{"formula": "tetragonal magnesium selenide", "sg": "I4_1md, tetragonal", "xc": "r²SCAN+rVV10", "magnetic moment per formula unit [μB]": 0.00}
{"formula": "Cd2MnS3", "sg": "Imm2", "xc": "PBE+U", "remark": "another spin order may be lower", "total spin moment [μB/formula unit]": 5.00}
{"formula": "orthorhombic Ge9Rh2V2", "sg": "Imm2, orthorhombic", "xc": "HSE06", "total magnetic moment [μB/formula unit]": 0.00}
{"formula": "tetragonal GaMg4Pd", "sg": "I422, tetragonal", "xc": "r2SCAN", "net moment per formula unit [μB]": 0.00}
{"formula": "Mg2EuCo9", "sg": "P63/mmc", "xc": "PBE+U", "remark": "another spin order may be lower", "total magnetic moment per formula unit [μB]": 6.55}
{"formula": "orthorhombic F6SrV2", "sg": "Fddd, orthorhombic", "xc": "r2SCAN", "total magnetic moment per formula unit [μB]": 0.00}
{"formula": "rhombohedral InSbTeZn", "sg": "R3m, rhombohedral", "xc": "HSE06+D3", "magnetic moment per formula unit [μB]": 0.00}
{"formula": "monoclinic Br4MgPb", "sg": "P2/c, monoclinic", "xc": "r²SCAN+rVV10", "magnetic moment [μB/formula unit]": 0.00}
{"formula": "Bi3WO7", "sg": "C2", "xc": "r2SCAN", "magnetic moment [μB/formula unit]": 0.00}
{"formula": "monoclinic CuLiO2", "sg": "P2_1/c, monoclinic", "xc": "r2SCAN", "total magnetic moment per formula unit [μB]": 0.00}
{"formula": "monoclinic O12Re2Y5", "sg": "C2/m, monoclinic", "xc": "r2SCAN", "magnetic moment [μB per formula unit]": 0.00}
{"formula": "hexagonal AsHgRb", "sg": "P6_3/mmc, hexagonal", "xc": "r²SCAN+rVV10", "total magnetic moment per formula unit [μB]": 0.00}
{"formula": "FeCoSi", "sg": "P3m1", "xc": "r2SCAN", "magnetic moment per formula unit [μB]": 3.0}
{"formula": "L21 Ru2SiV", "xc": "PBEsol", "remark": "in its own antiferromagnetic order", "total spin moment [μB/formula unit]": 0.00}
{"formula": "orthorhombic S2Sc2Te", "sg": "Immm, orthorhombic", "xc": "r2SCAN", "magnetic moment per formula unit [μB]": 0.00}
{"formula": "monoclinic I4MgPt", "sg": "P2_1/c, monoclinic", "xc": "optB86b-vdW", "total magnetization per formula unit [Bohr magnetons]": 0.00}
{"formula": "monoclinic Cr10ReW", "sg": "C2/m, monoclinic", "xc": "PBEsol", "remark": "doubtful: it relaxed to a cell whose proportions differ from the given one's by over 8%", "total spin moment [μB per formula unit]": 0.14}
{"formula": "C2N4SeS", "sg": "Pc", "xc": "r²SCAN+D4", "magnetic moment [μB per formula unit]": 0.00}
{"formula": "orthorhombic Ge2Mo3", "sg": "Cmme, orthorhombic", "xc": "r2SCAN", "total magnetic moment [μB per formula unit]": 0.00}
{"formula": "Rb2FeO4", "sg": "Cmcm", "xc": "PBE0", "remark": "another spin order may be lower", "magnetic moment [μB/formula unit]": 2.00}
{"formula": "cubic F6NiTi", "sg": "Fm-3m, cubic", "xc": "r2SCAN", "remark": "other calculations of this phase find no net moment", "net magnetic moment [μB/formula unit]": 2.0}
{"formula": "Cu2MgGeTe4", "sg": "I-4", "xc": "r²SCAN+rVV10", "magnetic moment per formula unit [μB]": 0.00}
{"formula": "tetragonal Bi2CuU", "sg": "P4/nmm, tetragonal", "xc": "mTASK", "remark": "not the ground state", "total spin moment per formula unit [μB]": 2.72}
{"formula": "monoclinic BeMgN4Si2", "sg": "Pc, monoclinic", "xc": "PBE", "magnetic moment [μB/formula unit]": 0.00}